Calculated properties

- LuYRh2 (space group Fm-3m): PBEsol with the coupling to phonons electronic specific heat coefficient γ 4.42 mJ/(mol K²)
- Li2IrN (space group Immm): PBEsol with the coupling to phonons electronic specific heat coefficient γ 3.07 mJ/(mol K²)
- Hf6CoIn2 (space group P-62m): PBEsol with the coupling to phonons electronic specific heat coefficient γ 55.66 mJ/(mol K²)
- HfSb2 (space group I4/mcm): PBEsol with the coupling to phonons electronic specific heat coefficient γ 1.45 mJ/(mol K²)
- ZrTiTe4 (space group P2/m): PBEsol with the coupling to phonons electronic specific heat coefficient γ 8.61 mJ/(mol K²)
- LiPtBe2 (space group Fm-3m): PBEsol with the coupling to phonons electronic specific heat coefficient γ 4.63 mJ/(mol K²)
- KPb2 (space group Fd-3m): PBEsol with the coupling to phonons electronic specific heat coefficient γ 6.00 mJ/(mol K²)
- ThPt3B (space group P4mm): PBEsol with the coupling to phonons electronic specific heat coefficient γ 8.87 mJ/(mol K²)
- ScHfN2 (space group R-3m): PBEsol with the coupling to phonons electronic specific heat coefficient γ 2.91 mJ/(mol K²)
- Ra3BaPt2 (space group P3m1): PBEsol with the coupling to phonons electronic specific heat coefficient γ 6.37 mJ/(mol K²)
- AcAu (space group Cmcm): PBEsol with the coupling to phonons electronic specific heat coefficient γ 3.75 mJ/(mol K²)
- Zr2CO (space group R-3m): PBEsol with the coupling to phonons electronic specific heat coefficient γ 3.73 mJ/(mol K²)